First-principles data

r2SCAN predicts that Tl2AsBi (I-42d) has a crystal density of 8.073 g/cm3, a mean nearest-neighbour (NN) spacing of 2.795 Å, a cell parameter a of 6.606 Å, a c lattice constant of 13.06 Å and a mean distance between the thallium site and the 4 closest atoms of 2.854 Å. r2SCAN gives CuBe (P63/mmc, hexagonal) a crystal density of 6.26 g/cm3, an energy relative to competing phases of 51 meV/atom, an energy of cohesion of 3.91 eV atom⁻¹ and a N(EF) of 0.26 per eV per atom. r2SCAN+rVV10 predicts that amorphous Al0.92Hf0.08O0.62N0.62 (remark: a learned potential made the glass) has a volumetric mass density of 3.79 g/cm3. r2SCAN predicts that Ag5Sc2F12 (C2/m, monoclinic) (remark: elastically unstable) has a crystal density of 5.50 g/cm3. HSE06 predicts that Ga4B3Sb7 (R3, rhombohedral) has a crystal density of 5.853 g/cm3, a mean nearest-neighbour (NN) spacing of 2.388 Å, a cell parameter a of 10.72 Å, a c lattice constant of 9.942 Å and an average distance from the Sb site to the atoms in its nearest-neighbour shell of 2.348 Å. PBEsol gives MgSn2Bi2 (Cmc21) a crystal density of 7.945 g/cm3, a mean nearest-neighbour (NN) spacing of 3.099 Å, a cell parameter a of 4.831 Å, a b-axis lattice constant of 17.65 Å, a c lattice constant of 6.663 Å and an average distance from the Bi site to the atoms in its nearest-neighbour shell of 3.207 Å. HSE06+D3 predicts that cubic HgTe has a crystal density of 8.13 g/cm3 and an energy relative to competing phases of -195 meV/atom. As measured, it has a density of 8.04 g/cm³ (coloradoite, average value). PBEsol gives UZn2Ge2 (I4/mmm, tetragonal) a crystal density of 9.754 g/cm3, a mean nearest-neighbour (NN) spacing of 2.630 Å, a cell parameter a of 3.886 Å, a c lattice constant of 11.59 Å and a mean distance between the zinc site and the 4 closest atoms of 2.540 Å. r2SCAN predicts that ZnO2 (Pa-3) has a crystal density of 5.558 g/cm3, a mean nearest-neighbour (NN) spacing of 1.695 Å, a cell parameter a of 4.882 Å and a mean distance between the zinc site and the 6 closest atoms of 2.101 Å. Experimentally, it has a density of 5.5 g/cm³ and a = 4.871 Å (cubic, X-ray diffraction). r2SCAN+U gives Ag2Cu2F7 (Cm, monoclinic) a crystal density of 5.25 g/cm3. r2SCAN+rVV10 gives P2O5 (P21/m, monoclinic) a crystal density of 2.89 g/cm3, an energy relative to competing phases of 31 meV/atom and an energy of cohesion of 5.18 eV atom⁻¹. Measurements on P4O10 (phase not stated) find a density of 2.3 g/cm³ (298 K) and a cohesive energy of 6734.3 kJ/mol, or 4.9855 eV per atom (enthalpy of atomisation at 298.15 K). r2SCAN gives Fe5Co3Ni2 (P2/m, monoclinic) a crystal density of 8.33 g/cm3, an energy relative to competing phases of 40 meV/atom, an energy of cohesion of 4.82 eV atom⁻¹ and a N(EF) of 0.43 per eV per atom. r2SCAN gives Sr2LaN2 (R-3m, rhombohedral) a crystal density of 4.52 g/cm3, an energy relative to competing phases of 10 meV/atom, an energy of cohesion of 4.43 eV atom⁻¹ and a N(EF) of 0.17 per eV per atom. PBEsol gives BaTa2O6 (P4/mmm) a crystal density of 7.808 g/cm3, a mean nearest-neighbour (NN) spacing of 2.064 Å, a cell parameter a of 3.964 Å, a c lattice constant of 8.056 Å and a mean distance between the barium site and the 12 closest atoms of 2.785 Å. When BaTa2O6 (hexagonal, P6/mmm) is measured, the density is 7.65 g/cm³ (experimental density). r2SCAN gives BiNb2O6 (R3, rhombohedral) a crystal density of 6.50 g/cm3, an energy of cohesion of 5.93 eV atom⁻¹ and a N(EF) of 0.332 per eV per atom. r2SCAN gives FeIr (Pm-3m) a crystal density of 15.41 g/cm3, an energy relative to competing phases of -56 meV/atom, an energy of cohesion of 6.09 eV atom⁻¹ and a N(EF) of 0.24 per eV per atom.